When Ca1 Cl6 Gd2 K1 O5 Y3 (Cm, no. 8) is calculated with r²SCAN, the total spin moment is 0.00 μB per formula unit.
We ran r2SCAN+rVV10 on the strontium bismuth telluride Sr₄Bi₃Te (Im-3m, no. 229) and found that its total magnetic moment per formula unit is 0.00 μB.
We ran LAK on MnPdCuGe2 (I-4m2) (remark: another spin order may be lower) and found that its magnetic moment is 3.82 μB/formula unit.
We ran r2SCAN+U on Ba1 Co1 O7 P2 (P2₁/c, no. 14) and found that its total spin moment per formula unit is 0.00 μB.